1. Na2NiO2 (I4/mmm): r²SCAN+U total spin moment 0.00 μB per formula unit
2. intermetallic Co5Ir4 (I4/mmm, #139): r2SCAN meta-GGA magnetic moment 10.01 μB per formula unit
3. CsGaP2 (cesium gallium phosphide) (P2_1, #4): r2SCAN meta-GGA net moment per formula unit 0.00 μB
4. H1 Mn1 N1 (P4/nmm, #129): r²SCAN+rVV10 total spin moment 0.00 μB/formula unit